Crystal & Symmetry & System & Method & Remark & Result \\
\hline
Cr3TaS8 & R-3m & - & r²SCAN & - & magnitude of the spin contribution to the chromium magnetic moment in the presence of SOC 2.55 μB; magnitude of the spin contribution to the sulfur magnetic moment in the presence of SOC 0.15 μB; net spin moment with SOC 7.13 μB per formula unit \\
CaAgHgBr5 & #15 & - & r2SCAN+rVV10 & - & V_zz(Ag) 12.2 ×10²¹ V/m²; Ag quadrupolar asymmetry parameter η_Q 0.59; V_zz(Ca) -0.71 ×10²¹ V/m²; Ca quadrupolar asymmetry parameter η_Q 0.71; magnitude of C_Q(Ca) 0.699 MHz; maximum calcium nuclear quadrupole resonance (NQR) frequency 0.142 MHz \\
Sc3MoAl8 & R3m & - & r²SCAN & - & V_zz(Mo) 0.47 ×10²¹ V/m²; Mo quadrupolar asymmetry parameter η_Q 0.00; magnitude of C_Q(Mo) 0.249 MHz; maximum molybdenum nuclear quadrupole resonance (NQR) frequency 0.075 MHz \\
ZrCo2B2 & #11 & - & r²SCAN & - & real part of the dielectric function at 633 nm 0.74; Im(ε) at 633 nm 24 \\
Sr4Zr3TiO12 & #2 & v_Zr, 1b site (0, 0, 0.5), under growth conditions most favorable to the defect & r2SCAN with HSE06 band edges & further charges may be stable & defect formation energy ΔH_D,q (q = +4, E_F = E_V) 0.89 eV; defect formation energy ΔH_D,q (q = 0, E_F = E_V) 5.51 eV; defect formation energy ΔH_D,q (q = -1, E_F = E_V) 7.05 eV; defect formation energy ΔH_D,q (q = -2, E_F = E_V) 8.65 eV; defect formation energy ΔH_D,q (q = -4, E_F = E_V) 10.95 eV \\
Ca2YMoO6 & #12 & - & r2SCAN+U & - & VB1–VB2 splitting in the spin channel of the VBM 1.61 eV \\
BaSrMgP2 & #36 & at 600 kelvin & r2SCAN+rVV10 & - & median mean free path of heat carriers 20 nm; median phonon group velocity (heat-carrying modes) 2.3 km/s; median τ_ph (heat carriers) 8.3 ps \\
Sc3FeC4 & Immm & (101) surface, ending in half a plane of Sc over Sc and 2 C & r²SCAN & - & scalar surface stress ½ Tr f (positive if tensile) 1.2 N/m \\